Computed values

| crystal | space group | case | functional | remark | result | observed |
|---|---|---|---|---|---|---|
| PtS(110)/CsO(011) | - | - | r²SCAN+rVV10 with HSE06 band edges | - | valence band offset ΔEv (positive if lower in the substrate) 0.165 eV; conduction band offset ΔEc (positive if lower in the substrate) -1.50 eV | - |
| tetragonal NaGaGeO4 | I-4 | - | r2SCAN meta-GGA | - | enthalpy of formation -2.0 eV per atom | - |
| rhombohedral Ni3RhSe6 | R3 | - | r2SCAN meta-GGA | - | PDOS(EF) of nickel 3d orbitals per eV per atom of Ni 0.38; PDOS(EF) of rhodium 4d orbitals per eV per atom of Rh 0.28; PDOS(EF) of selenium 4p orbitals per eV per atom of Se 0.28 | - |
| orthorhombic Sc6AlN7 | Immm | (001)-plane biaxial strain: +0.8% | r2SCAN meta-GGA | - | ΔE vs. the undeformed cell 2.199 meV/atom; mean in-plane stress (negative in compression) 3.959 GPa | - |
| glassy Ge–Se–S (40 at.% Ge, 28 at.% Se and 32 at.% S) | - | - | r²SCAN+rVV10 | a learned potential made the glass | density ρ 3.85 g/cm³ | - |
| NiTe2–1L-Bi2Se3 interface | - | - | r²SCAN+rVV10 | - | unrelaxed work of separation W_sep 0.286 J/m²; interlayer distance 3.33 Å; contact work function 4.63 eV; vacuum level shift on adding the 2D layer 0.168 eV | - |
| monoclinic ordered In0.5Ga0.5B2As3 | Cm | - | DFT (PBEsol) | doubtful: it relaxed to a cell whose proportions differ from the given one's by over 8% | enthalpy of formation 0.1 eV per atom | - |
| orthorhombic LaO2 | Amm2 | (010) facet, film 7.4 angstroms in thickness | DFT-LDA | - | VBM depth below vacuum 4.2 eV | - |
| BaTiAs2 | P63/mmc | - | SevenNet-l3i5 (machine-learned potential) | - | compression modulus 62 GPa | - |
| orthorhombic strontium tin oxide | Pnma | (001) facet, film 11.4 angstroms in thickness | DFT (PBEsol) | - | surface energy per unit area 1.3 J/m² | - |
| Ag4CdGe2S7 | Cc | - | HSE06 hybrid DFT | - | computed VBM–CBM gap 1.9 eV | - |
| tetragonal Cs2TcBr4I2 | I4/mmm | neutral cesium vacancy defect, calculated in a cell of 36 atoms | HSE06 hybrid DFT | doubtful: the run may have ended in a false, metastable or unconverged electronic or spin state | electronic density of states near the Fermi level (within about 0.4 eV) 0.412 states/eV per atom | - |
| amorphous Si71Ba19P10 oxide | - | - | r²SCAN+rVV10 | a learned potential made the glass; this method failed its lab check; its conductivities tend to be low | κAF(600 K) 0.815 W m⁻¹ K⁻¹ | - |
| tetragonal Ir2VAl | P4/mmm | - | r2SCAN meta-GGA | - | mean Bader atomic volume of iridium 20.6 Å^3; mean Bader atomic volume of vanadium 9.1 Å^3; mean Bader atomic volume of aluminum 4.2 Å^3 | - |
| orthorhombic ScMg5Pd2 | Immm | - | r2SCAN meta-GGA | - | enthalpy of formation -0.3 eV per atom | - |
| monoclinic TbNi2B2 | C2/c | - | r2SCAN meta-GGA | - | compression modulus 174 GPa | - |
| orthorhombic Mg3P2O8 | Cmce | - | r2SCAN meta-GGA | - | enthalpy of formation -2.9 eV per atom | Mg3P2O8 (P21/c): formation enthalpy -3780.7 kJ/mol (298 K) |
| monoclinic CoNi3Si4 | Pm | - | r2SCAN meta-GGA | - | shear elastic modulus 91.6 GPa; elastic modulus 237 GPa; Poisson's ratio σ 0.29; density ρ 6.11 g/cm³; bulk modulus 189 GPa; universal elastic anisotropy (AU) 2.9 | - |
| monoclinic BePtBr6 | Cm | - | r2SCAN meta-GGA | - | atomic volume 31 Å3/atom | - |
| trigonal TlGaZrCl6 | P-31c | - | r²SCAN+rVV10 | - | enthalpy of formation -1.7 eV per atom | - |
| CoNiAs | F-43m | - | DFT (PBEsol) | - | atomic volume 13 Å3/atom | - |
| tetragonal LaNb2Ir2 | I4/mmm | - | r2SCAN meta-GGA | - | ε1 at 633 nm 8.0; imaginary dielectric function ε2(633 nm) 25 | - |
| InSiO3 | P-31m | N on O's site | r²SCAN with HSE06 band edges | - | PL band width W(300 K) for electron capture by the 0 state 0.72 eV | - |
| tetragonal caesium calcium bromide | I4/mcm | - | r²SCAN+rVV10 | - | mn* parallel to the (001) plane 0.51 m_e; electron effective mass along the c axis 0.44 m_e | - |
| wolframite-type nickel(II) molybdate | - | moments aligned ↑↑↓ | HSE06 hybrid DFT | - | net magnetic moment μ 0.1 μB/atom | - |
| KUTiO5 | C2/c | - | r²SCAN+U | - | absolute local spin moment on U including SOC 0.83 Bohr magnetons | - |
| monoclinic Na2PbPuS4 | P2/m | - | r²SCAN shifted to the HSE06 gap | - | computed offset of the absorption onset above the band gap 0.35 eV; direct optical absorption coefficient α at λ = 589 nm 8.1 per μm; maximum theoretical PV efficiency for a 0.5-micrometer-thick absorber (direct absorption only) 20.1 % | - |
| rhombohedral ordered K0.25Li0.75BO2 | R-3 | calculated at 600 K | r2SCAN meta-GGA | - | ω at 50% κph accumulation (100 nm grains) 58 1/cm; ω at 90% κph accumulation (100 nm grains) 183 1/cm | - |
| hexagonal Sc5Te3 | P6_3/mcm | - | r2SCAN meta-GGA | - | mean atoms-in-molecules (AIM) charge on Sc 1.17 e; mean atoms-in-molecules (AIM) charge on Te -1.94 e | - |
| orthorhombic Sr2Mg2PdPtSi4 | C222 | - | DFT (PBEsol) | - | lowest q = 0 optical phonon frequency ν_opt (minus sign if imaginary) 85.58 1/cm | - |
| tetragonal SrPt2Sn2 | P4/nmm | - | r2SCAN meta-GGA | - | spectral reflectance R(λ) at 450 nm 51 %; spectral reflectance R(λ) at 550 nm 64 %; spectral reflectance R(λ) at 633 nm 66 %; spectral reflectance R(λ) at 650 nm 66 % | - |
| monoclinic NiZr2Te4 | Cm | - | r²SCAN+rVV10 | - | shear elastic modulus 34.7 GPa; elastic modulus 86.3 GPa; Poisson's ratio σ 0.24; density ρ 6.85 g/cm³; bulk modulus 56.2 GPa; universal elastic anisotropy (AU) 0.56 | - |